YCdSnSbO7 (Imma) by r²SCAN => total magnetic moment 0.00 μB per formula unit
BaTiMnAs2O (Pmmm) by r²SCAN (remark: another spin order may be lower) => total magnetic moment 3.52 μB per formula unit
Ni6Fe3Si3O16 (C2) by HSE06 => total magnetic moment 16.00 μB per formula unit
AlSiTe (R-3m) by optB86b-vdW => total magnetic moment 0.00 μB per formula unit
cobalt(II) tantalate (CoTa2O6) (P4_2/mnm) by r²SCAN+D3 (remark: in its own antiferromagnetic order) => total magnetic moment 0.00 μB per formula unit
PrY4Au5Ga30 (P4/m) by r²SCAN (remark: 4f moments left out) => total magnetic moment 0.00 μB per formula unit
Ba2InF7 (P4/mbm) by r²SCAN => total magnetic moment 0.00 μB per formula unit
rhombohedral aluminium carbide by r²SCAN => total magnetic moment 0.00 μB per formula unit
SrMn2Al9 (P6/mmm) by revTPSS => total magnetic moment 3.13 μB per formula unit
HfAlB4 (P6/mmm) by r²SCAN => total magnetic moment 0.00 μB per formula unit
LiBiMnCl6 (P-31c) by r²SCAN+U+rVV10 => total magnetic moment 0.00 μB per formula unit
ScVO3 (P6_3mc) by r²SCAN+U (remark: the magnetic order is undecided) => total magnetic moment 2.0 μB per formula unit
Sr3Ni8Pb3 (Pnnm) by PBE => total magnetic moment 0.00 μB per formula unit
BeI2 (Pna21) by r²SCAN => total magnetic moment 0.00 μB per formula unit
cubic double perovskite barium magnesium tungstate by r²SCAN => total magnetic moment 0.00 μB per formula unit
CaZnSi2P4 (I-4) by HSE06 => total magnetic moment 0.00 μB per formula unit
K2LiAs3O9 (Pn-3) by r²SCAN => total magnetic moment 0.00 μB per formula unit
Fe3Sb2 (R-3m) by r²SCAN+rVV10 => total magnetic moment 7.98 μB per formula unit
Hf3P4 (I-43d) by r²SCAN+rVV10 => total magnetic moment 0.00 μB per formula unit
Zn8Ti7SiN16 (P1) by PBEsol => total magnetic moment 0.00 μB per formula unit
La5Sn2O12 (C2/m) by r²SCAN => total magnetic moment 1.00 μB per formula unit
Sn2SeS (Pmc2_1) by HSE06 => total magnetic moment 0.00 μB per formula unit
La3Co7Pd2 (R-3m) by optB88-vdW => total magnetic moment 7.52 μB per formula unit
ZnMn4Fe2O7 (P-1) by r²SCAN+U => total magnetic moment 0.00 μB per formula unit
cobalt arsenic sulfide (CoAsS) (Pmn2_1) by r²SCAN+rVV10 => total magnetic moment 0.00 μB per formula unit
NbCo6Mo (P4/mmm) by r²SCAN (remark: another spin order may be lower) => total magnetic moment 5.39 μB per formula unit
CaCuO2 (Cmcm) by r²SCAN+U => total magnetic moment 0.00 μB per formula unit
NiTi5N3 (P4/mmm) by r²SCAN => total magnetic moment 2.41 μB per formula unit
Ge2Cu3ZnO6 (P4mm) by HSE06 (remark: doubtful; another spin order may be lower) => total magnetic moment 2.99 μB per formula unit
ZnGa2SnAs4 (I-42m) by r²SCAN => total magnetic moment 0.00 μB per formula unit
zinc trifluoromethanesulfonate (ZnC2S2O6F6) (R-3) by HSE06+D3 => total magnetic moment 0.00 μB per formula unit
Bi8PdSi7O28 (P1) by r²SCAN (remark: the magnetic order is undecided) => total magnetic moment 2.00 μB per formula unit